Computed values

DFT (r2SCAN) run on rhombohedral Pb4 Pr1 Te5 [R-3m, rhombohedral] finished: unit cell volume (hexagonal axes) = 1058 Å³, number of atoms in the cell = 30
DFT (r2SCAN) run on cubic Cl3 Rb4 Si1 [I-43m, cubic] finished: unit cell volume = 2326 Å³, number of atoms in the cell = 64, volume per atom = 36.35 Å³
DFT-PBEsol run on monoclinic Cu2 Se3 Si1 [Cc, monoclinic] finished: unit cell volume (Z = 4) = 487.9 Å³
DFT-PBEsol run on tetragonal B1 P1 Se4 [I-4, tetragonal] finished: unit cell volume (Z = 2) = 267.9 Å³
PET-OMat-S (machine-learned potential) run on cubic Ir1 Sn2 [Fm-3m, cubic] finished: unit cell volume = 266.1 Å³, number of formula units Z = 4
r²SCAN+rVV10 run on hexagonal C6 Mn3 N8 S3 [P-6, hexagonal] finished: unit cell volume = 289.2 Å³, number of formula units Z = 1, volume per atom = 14.46 Å³
AFQMC run on CsCl-type BaO [Pm-3m, cubic] finished: unit cell volume (Z = 1) = 36.26 Å³, volume per atom = 18.13 Å³
DFT-PBEsol run on TiO2(B) [C2/m, monoclinic] finished: unit cell volume (Z = 8) = 285.0 Å³
DFT (r2SCAN) run on tetragonal Ag1 La1 Sb2 [P4/nmm, tetragonal] finished: unit cell volume (Z = 2) = 215.3 Å³
DFT-PBEsol run on zinc-blende SiGe [F-43m, cubic] finished: unit cell volume (8 atoms) = 171.6 Å³
DFT (r2SCAN) run on rhombohedral Eu1 Na1 O2 [R-3m, rhombohedral] finished: unit cell volume (hexagonal axes, 12 atoms) = 174.0 Å³
PET-OMAD-S (machine-learned potential) run on tetragonal Be1 Cu2 Ge1 S4 [I-42m, tetragonal] finished: unit cell volume = 269.1 Å³, number of atoms in the cell = 16
DFT (r2SCAN) run on monoclinic O7 Ti1 V2 [C2/m, monoclinic] finished: unit cell volume = 717.0 Å³, number of atoms in the cell = 60
AM05 run on monoclinic Hf1 K2 Pb1 Te4 [P2/m, monoclinic] finished: unit cell volume = 278.5 Å³, number of atoms in the cell = 8, volume per atom = 34.81 Å³
DFT (r2SCAN) run on LiSnBi [F-43m] finished: unit cell volume = 309.2 Å³, number of atoms in the cell = 12
DFT (r2SCAN) run on orthorhombic Ge4 Hf1 Mo2 Ti3 [Amm2, orthorhombic] finished: unit cell volume (20 atoms) = 321.1 Å³, volume per atom = 16.06 Å³